DFT results

[r2SCAN] rhombohedral Ca₃Ni₈Pt (space group R-3m), Ba atom occupying a Ca lattice site (Ba_Ca) (20-fold site), 1 out of 9: average DOS within approximately ±0.4 eV of the Fermi level = 0.831 states/eV per atom, spin polarization near the Fermi level = -50.21 %, net μ_spin per cell = 9.057 Bohr magnetons, maximum site-projected spin moment = 0.504 Bohr magnetons
[r2SCAN] ZrTi2Ni2 (space group P4/mbm): density of electronic states at ε_F = 0.91 per eV per atom
[r2SCAN+U] Co2Fe6VO8(PO4)3 (space group Pm): formation energy = -2.01 eV atom⁻¹
[HSE06+SOC] Zn0.0625Cd0.9375Te/Hg0.25Mg0.75Te on CdTe(001): conduction-band edge of the second layer above that of the first layer = 0.198 eV, valence-band edge of the first layer above that of the second layer = 0.332 eV, calculated band gap of the first layer = 1.268 eV, calculated band gap of the second layer = 1.799 eV
[GW (G0W0@r2SCAN)] DyBi2O4Br (space group P4/mmm) (remark: 4f levels left out): calculated lowest direct bandgap = 3.14 eV, quasiparticle residue at the top of the valence band = 0.78, quasiparticle residue at the bottom of the conduction band = 0.83, calculated E_g^SOC = 2.56 eV, calculated E_g^dir (with SOC) = 2.98 eV
[r2SCAN+rVV10] rhombohedral LiCoO₂(10-14)/tetragonal BaTiO₃(100) interface: separation work = 2.59 J/m², shortest nearest-neighbour distance across the interface = 1.94 Å, interface dipole Δ = -0.243 eV
[r2SCAN+rVV10] monoclinic Mo₂S₈SnZr (space group P2/m): mass per unit volume = 4.431 g/cm³, mean nearest-neighbour (NN) spacing = 2.419 Å, lattice parameter a = 5.829 Å, b lattice parameter = 6.984 Å, unit cell dimension c = 6.064 Å, angle between the a and c axes of the conventional cell = 91.66 °
[r2SCAN+U] KFe2(PO4)2 (space group P21/c): calculated lowest direct bandgap = 1.20 eV
[r2SCAN] cubic CMg₂₃Nd₆ (space group Fm-3m): K_0 = 42 GPa
[HSE06+SOC] cadmium metagermanate ilmenite, conduction-band electrons: S (600 K, doping 1e+18 cm⁻³) = -402 uV/K, S (600 K, doping 1e+19 cm⁻³) = -212 uV/K, S (600 K, doping 1e+20 cm⁻³) = -69 uV/K
[r2SCAN] orthorhombic CaGa₃Mg (space group Cmcm): lightness in the CIE L*a*b* color space = 75, a* (CIELAB colour) = 7, colour coordinate b* = 0.00, chroma in the CIE L*a*b* colour space = 7
[r2SCAN+rVV10] hexagonal Ti₂AlC(0001)/tetragonal InGaP₂(112) [zincblende (110)] interface: shortest nearest-neighbour distance across the interface = 2.44 Å, interface dipole Δ = 0.37 eV
[r2SCAN] monoclinic Au₄BaIn (space group C2/m): minimum gold–indium bond distance d_min = 2.72 Å, Au–Au nearest-neighbor distance = 2.78 Å, minimum barium–gold bond distance d_min = 3.24 Å
[r2SCAN] tetragonal AsSU (space group P4/nmm): rigidity modulus = 58.7 GPa, Young modulus = 143 GPa, Poisson's ratio ν = 0.22, mass per unit volume = 8.91 g/cm³, modulus of hydrostatic compression = 85.6 GPa, A^U = 0.19 [experiment: density = 9.326 g/cm³ (PbFCl type, X-ray diffraction), bulk modulus = 105 GPa]
[LDA] tetragonal AlKSe₂ (space group I-42d): volume = 26.7 Å³/atom
[r2SCAN+rVV10] trigonal AsBiCaMg₂ (space group P3m1): As 4p orbital occupancy per atom = 5.0, arsenic 4p band centre (filled states only, valence band top at zero) = -2.55 eV
[r2SCAN+SOC] triclinic C₈H₁₄ClGaN₆S₂ (space group P-1): spin-splitting energy ΔE (VB) = 0.00 meV, valence-band linear Rashba/Dresselhaus spin-splitting coefficient = 0.00 eV Å, conduction-electron spin splitting = 0.00 meV, spin-splitting parameter α of the conduction band = 0.00 eV Å
[SevenNet-l3i5 (machine-learned potential)] tetragonal CrIr₆Sc (space group P4/mmm): formation energy = -0.41 eV atom⁻¹
[r2SCAN+U and HSE06] ZnNiF4 (space group Cmmm): band center of the strongest IR absorption = 335 1/cm, infrared intensity I_IR of the strongest IR-active phonon = 407 km/mol, total infrared intensity = 1309 km/mol, highest polar longitudinal optical phonon frequency = 535 1/cm
[r2SCAN+U] trigonal F₆NiSrZn (space group P-31c): minimum nickel–fluorine bond distance d_min = 2.01 Å, minimum zinc–fluorine bond distance d_min = 2.03 Å, minimum strontium–fluorine bond distance d_min = 2.44 Å
[HSE12s] orthorhombic ordered Cd₀.₂Hg₀.₈S₀.₂Se₀.₈ (space group Imm2), (010)-oriented surface, film thickness 4.3 Å: calculated E_gap = 1.96 eV
[r2SCAN+rVV10 with HSE06 band edges] hexagonal Mg(0001)/high-temperature BaSiO₃(001) interface (remark: this method failed a lab check: a barrier's change between two metals on one substrate): Schottky barrier Φ_n = 1.72 eV, Schottky barrier Φ_p = 4.74 eV
[r2SCAN+rVV10] LiTaO₃(10−10)–Ni(111) interface (remark: this method failed a lab check: a work of adhesion's change between two substrates): ideal work of separation (W_sep) = 1.36 J/m², interfacial work of adhesion (bounded above by 2γ of the metal) = 1.36 J/m², contact angle = 117 °
[HSE06+SOC] orthorhombic Al₂Ca₃Si₂ (space group Immm): σ_c/τ (undoped, 300 K) = 20 ×10¹⁸ per Ω m s, σ_c/τ (undoped, 600 K) = 20 ×10¹⁸ per Ω m s, σ_c/τ (undoped, 900 K) = 19 ×10¹⁸ per Ω m s